Simulation summary

We ran GGA-PBEsol on Sc4GaSeS2 (#10) and found that its conventional cell volume (Z = 1) is 147.6 Å³.
When AuSi4 (#68) is calculated with PET-OMat-S (machine-learned potential), the unit cell volume is 328.9 Å³ and the number of formula units Z is 4.
We ran r²SCAN on K4Tl2O3 (C2/m) and found that its conventional cell volume (Z = 2) is 412.9 Å³ and its volume per atom is 22.94 Å³.
When K2ZnSnBi2 (#156) is calculated with GGA-PBEsol, the cell volume V is 224.7 Å³ and the number of atoms in the cell is 6.
When SrMg2Au2Al2 (#166) is calculated with rev-vdW-DF2, the unit-cell volume (hexagonal axes, 21 atoms) is 475.5 Å³ and the volume per atom is 22.64 Å³.
We ran HSEsol on NaAlSe2S (Cm) and found that its unit cell volume is 232.7 Å³ and its number of formula units Z is 2.
We ran GGA-PBEsol on Co4Pd3Pt2Ni4 (#8) and found that its cell volume is 318.5 Å³ and its number of atoms in the cell is 26.
When Fe3Ge (#221) is calculated with GGA-PBE, the unit-cell volume is 48.74 Å³ and the number of formula units Z is 1.
When PbSiGe2 (#156) is calculated with GGA-PBEsol, the conventional cell volume (Z = 2) is 207.5 Å³.
We ran r²SCAN on Cd3Hg4STe6 (#8) and found that its cell volume is 948.1 Å³ and its number of atoms in the cell is 28.
When LiLu2SbO6 (#146) is calculated with HSE, the conventional cell volume (hexagonal axes) is 386.4 Å³ and the number of atoms in the cell is 30.
When Hf3RhAu2Al3 (#189) is calculated with r²SCAN, the cell volume V (9 atoms) is 158.3 Å³.
We ran r²SCAN+U on Co3MnO4 (Pmn21) and found that its cell volume V (Z = 2) is 196.2 Å³ and its volume per atom is 12.26 Å³.
We ran HISS on CaAl2PtPb (#42) and found that its conventional cell volume (20 atoms) is 431.2 Å³.
We ran PET-OMAD-S (machine-learned potential) on Mg2LaZn4 (#139) and found that its conventional cell volume (Z = 2) is 264.4 Å³.
We ran GGA-PBEsol on NaLiTa2S4 (P-3m1) and found that its conventional cell volume (8 atoms) is 130.5 Å³.
When ScFeCo2 (#166) is calculated with r²SCAN, the cell volume V (hexagonal axes, Z = 9) is 488.2 Å³ and the volume per atom is 13.56 Å³.
We ran WC on BaMg2P2 (P-3m1) and found that its unit cell volume is 123.2 Å³ and its number of atoms in the cell is 5.
We ran PET-OMat-S (machine-learned potential) on TaMnNiRh (#119) and found that its volume of the conventional unit cell is 111.5 Å³, its number of formula units Z is 2 and its volume per atom is 13.94 Å³.
When ScMg2Ni (#139) is calculated with r²SCAN, the unit cell volume (16 atoms) is 300.6 Å³ and the volume per atom is 18.79 Å³.
When 3R-MoS2 is calculated with PET-OMat-S+D3(BJ) (machine-learned potential), the conventional cell volume (hexagonal axes, Z = 3) is 157.1 Å³.
We ran GGA-PBEsol on Sc3RuRh2 (#164) and found that its unit cell volume is 96.23 Å³, its number of atoms in the cell is 6 and its volume per atom is 16.04 Å³.
We ran r²SCAN+rVV10 on LuInSe2 (#194) and found that its unit-cell volume (8 atoms) is 214.5 Å³ and its volume per atom is 26.81 Å³.
We ran MACE-MPA-0 (machine-learned potential) on Sc2GaAlN4 (I-4) and found that its cell volume is 205.1 Å³, its number of atoms in the cell is 16 and its volume per atom is 12.82 Å³.